## TiMo5Si2 in P-4m2
r²SCAN results
Im ε_inter at ħω = 3 eV: 26
Im ε_inter at ħω = 5 eV: 12

## RbK2TbV2O8 in P-3m1
r2SCAN shifted to the HSE06 gap results
refractive index extrapolated to infinite wavelength: 1.82
optical permittivity ε_opt: 3.32
589 nm refractive index: 1.86
double refraction at long wavelengths: 0.066
Δn at 589 nm: 0.070
Abbe value: 30

## LiCe2RuO6 in C2/m
SevenNet-l3i5 (machine-learned potential) results
enthalpy of formation: -2.45 eV/atom

## TiTaGe in P4/nmm
r²SCAN results
DOS within ~0.2 eV of EF: 0.520 states/eV per atom